Computed values

Mg₄SnGeSi₂N₈ (P1) by PET-OMAD-S (machine-learned potential) → cell volume (16 atoms) 187.2 Å³
HfTiTe (P4/nmm) by optB86b-vdW → unit cell volume (6 atoms) 135.1 Å³
Pb3ZnS4 (P-43m) by MACE-MPA-0 (machine-learned potential) → unit-cell volume (Z = 1) 252.0 Å³, volume per atom 31.50 Å³
MgAl₂Te₃Se (P1) by r²SCAN+rVV10 → conventional cell volume 213.1 Å³, number of atoms in the cell 7
VN (vanadium nitride) (P6̄2m) by GGA-PBEsol → unit cell volume 54.18 Å³, number of atoms in the cell 6, volume per atom 9.030 Å³
Ga4Al4P7Sb (Pm) by PET-MAD-S 1.6 (machine-learned potential) → conventional cell volume 341.4 Å³, number of atoms in the cell 16
Ca₅PdCd₂ (Fmmm) by r²SCAN → volume of the unit cell 1937 Å³, number of formula units Z 8, volume per atom 30.27 Å³
K2PbSb2 (Ibam) by PET-OMat-S (machine-learned potential) → conventional cell volume 861.6 Å³, number of atoms in the cell 20, volume per atom 43.08 Å³
Y₃Mg₂N₄Cl (R3̄m) by r²SCAN → conventional cell volume (hexagonal axes, 30 atoms) 462.3 Å³, volume per atom 15.41 Å³
AgAuO₂ (P3̄m1) by MACE-MPA-0 (machine-learned potential) → unit cell volume 55.22 Å³, number of atoms in the cell 4
CoNi₂Ir₃ (C2/m) by r²SCAN → volume of the conventional unit cell (12 atoms) 153.1 Å³, volume per atom 12.76 Å³
CaLi (Pm-3m) by HSE → cell volume V (Z = 1) 64.88 Å³